First-principles data

Mo4V5 in I4/mmm, No. 139, (110) surface plane, 12.9 Å slab / r2SCAN meta-GGA / E_surf: 2.9 J m⁻²
Pt3Fe2Mo in P4/mmm, No. 123, (110) surface plane, 5.7 Å slab / DFT (PBEsol) / E_surf: 2.7 J m⁻²
Zr6C2O in Pnnm, No. 58, (001) surface plane / r2SCAN meta-GGA / E_surf: 2.0 J m⁻²
ScSeS in P21, No. 4, (100) surface plane, 14.7 Å slab / WC (remark: doubtful: it includes the strain energy of another functional's geometry) / E_surf: 0.7 J m⁻²
CoYN in P42/mmc, No. 131, (001) surface plane / r2SCAN meta-GGA / E_surf: 1.9 J m⁻²
TaRuRhGe in I-4m2, (100) surface, 8.0 Å film / PET-OMat-S (machine-learned potential) / E_surf: 2.1 J m⁻²
Ni6Sc2B in Fm-3m, No. 225, (311) surface plane / r2SCAN meta-GGA / E_surf: 2.1 J m⁻²
Zn2GeSiAs4 in I-4, (121) surface / r2SCAN meta-GGA / E_surf: 0.8 J m⁻²